ScHf2Sb (Cmcm, no. 63) by PBEsol → crystal density 9.77 g/cc, energy above the convex hull of competing phases -29 meV atom⁻¹, density of states at the Fermi level 0.84 per eV per atom
SiSeS (P21/c), start: r²SCAN by G₀W₀@r²SCAN → G0W0-corrected r2SCAN minimum direct band gap 4.50 eV, G₀W₀/r²SCAN gap difference Eg(direct) − Eg(fundamental) 0.04 eV
Sr4Ir2Zn3 (C2/m, no. 12) by r2SCAN → density of states at the Fermi energy 0.52 per eV per atom
Ba2Mg4ZnIn3 (P-4m2) by r2SCAN → free-carrier plasma frequency 4.11 eV, Fermi-surface rms average of vF 5.46 ×10⁵ m/s, ρ0λ product 17.2 ×10⁻¹⁶ Ω m², minimum unscreened plasma frequency 3.60 eV, ωp,max 4.33 eV, ρ0λ along the best axis 15.2 ×10⁻¹⁶ Ω m²
Hg4GeSTe4 (I4mm, no. 107) by HSE06 (remark: doubtful: it includes the strain energy of another functional's geometry) → ΔHf -0.08 eV per atom
cubic RuAl (100) deposited on cubic GaN (100) by r²SCAN+rVV10 with HSE06 band edges (remark: this method failed a lab check: a barrier's change between two metals on one substrate) → barrier height ΦBn 1.17 eV, barrier height ΦBp 1.84 eV
Ba4RhIn (C2/c, no. 15) by r2SCAN → average volume of barium atoms by Bader partitioning 35.8 Å3, average volume of rhodium atoms by Bader partitioning 33.1 Å3, average volume of indium atoms by Bader partitioning 64.1 Å3
Cu2GeSeTe2 (Cm) by r2SCAN → computed band gap 0.00 eV
K2BaHgSb2 (Pmc21) by PBE0 → computed band gap 0.69 eV
Ba2ZnPN (P2_1/m, no. 11) by r²SCAN+rVV10 → K/G 1.95, longitudinal elastic wave velocity (vl) 4.04 km/s, vt 2.23 km/s, average acoustic velocity 2.49 km/s, TD 254 K, theoretical minimum κL 0.56 W/m·K
I41md NbP(103) on P63/mcm Ti5Si3(10-10) by r²SCAN+rVV10 → interface separation energy 3.87 J m-2, shortest nearest-neighbour distance across the interface 2.34 Å, contact potential difference 1.34 eV
silver monofluorophosphate (Ag2PO3F) (C2/c, no. 15), substitutional C on the O site (C_O), Wyckoff site 8f, x = 0.18, y = 0.34, z = 0.32, optimal growth conditions for forming this defect by r²SCAN with HSE06 band edges → ΔEf(q = +1) with the Fermi energy at the VBM 5.18 eV, ΔEf(q = 0) with the Fermi energy at the VBM 6.16 eV, ΔEf(q = -1) with the Fermi energy at the VBM 8.01 eV, ΔEf(q = -2) with the Fermi energy at the VBM 10.60 eV
CmFePO (P4/nmm, no. 129) by r2SCAN → V/N 15.8 Å^3/atom
HgTl (Pm-3m, no. 221) by r2SCAN → ΔHf -0.02 eV per atom
α-gadolinium sesquisulfide, temp. 300 K by r2SCAN → median group velocity of heat-carrying phonons along the direction of highest thermal conductivity 1.7 km/s, median phonon scattering time for heat-carrying modes in the direction of best heat conduction 7.3 ps
Cu2GaBS4 (I-4, no. 82), substitutional Mg on the Ga site (Mg_Ga), in the growth limit that most favours this defect by r²SCAN with HSE06 band edges → defect formation energy at mid-gap -0.27 eV
L12 PtCu3 by PBEsol + SOC → Drude plasma frequency 6.3 eV, vF,rms 0.58 ×10⁶ m/s, total DOS at the Fermi level (both spins) 0.55 per eV per atom, Eliashberg coupling constant λ 0.17, transport electron-phonon coupling constant 0.17, phonon energy at which the cumulative transport electron-phonon coupling reaches half its total 16 meV
AlSi3C3N (P3m1, no. 156), temperature: 300 by r2SCAN → lattice thermal conductivity along the most conductive direction at 300 K (BTE, r2SCAN) 347.11 W/m·K, isotopically pure average lattice thermal conductivity at 300 K (r2SCAN, BTE) 325.78 W/m·K, 4-phonon to total scattering rate ratio for heat-carrying modes (phonon BTE, r2SCAN, 300 K) 1.3 %, κ-weighted median phonon MFP (r2SCAN, BTE, 300 K) 506.9 nm, BTE-calculated LTC along the a axis at 300 K using r2SCAN 347.11 W/m·K, BTE-calculated b-direction phonon thermal conductivity κph at 300 K in r2SCAN 347.11 W/m·K
Sr3Ag8TiNb3O13 (P4/nmm, no. 129) by r²SCAN+rVV10 → V/N 14.2 Å^3/atom
Cu2NiGaS4 (I-42m) by r2SCAN → Vzz at the Cu nucleus 0.87 ×10²¹ V/m², EFG asymmetry (Cu) 0.67, abs(CQ) for Cu 4.65 MHz, highest zero-field quadrupole resonance frequency of the Cu nuclei 2.49 MHz, Vzz at the Ni nucleus 4.64 ×10²¹ V/m², EFG asymmetry (Ni) 0.66
Cs2AuTaSe4 (Fddd, no. 70) by r²SCAN+rVV10 → occupied Se 4p band centre relative to the VBM -2.49 eV
TbZn3As3 (P6_3/mmc, no. 194) by r2SCAN → electron band mass 0.48 m₀
Lu5BiTe4 (Immm, no. 71) by HSE06 → computed band gap 0.00 eV
Ca2SiB2O7 (P-421m), N on O's site, site 8f at 0.08 0.18 0.81 by r²SCAN with HSE06 band edges → (2+/1+) level's depth below the conduction band minimum 7.10 eV, (1+/0) level relative to the valence band maximum 1.11 eV, (1+/0) level's depth below the conduction band minimum 6.61 eV, (0/1-) level relative to the valence band maximum 2.59 eV, (0/1-) level's depth below the conduction band minimum 5.13 eV